formula; symmetry; system; method; Sommerfeld coefficient [mJ/(mol K²)]
MoAl4; I4/m; -; PBEsol+DMFT; 8.015
tetragonal WCr2PtC; P4/mmm, tetragonal; (001)-plane biaxial strain: +1%; PBEsol+DMFT; 24.320
tetragonal CoPt2Pd; P4/mmm, tetragonal; -; PBEsol+DMFT; 45.20
trigonal Ti6As; P-31m, trigonal; -; PBEsol+DMFT; 9.702
cubic MoMnAs; F-43m, cubic; -; PBEsol+DMFT; 1.689
monoclinic RuNiCo4; C2/m, monoclinic; cell parameters taken from RuIrCo4; PBEsol+DMFT; 164.22
trigonal NbSi5C6; P3m1, trigonal; -; PBEsol+DMFT; 8.09
TaNi2Sn; Fm-3m; -; PBEsol+DMFT; 4.200